With PBE, we obtain for GaN4Sc2Y in I4/mmm, no. 139 a unit cell volume of 193.8 Å³ and a number of atoms in the cell of 16. With PBEsol, we obtain for Fe6Mn in C2/m, no. 12 (remark: not the ground state; doubtful) a unit cell volume (Z = 2) of 139.9 Å³.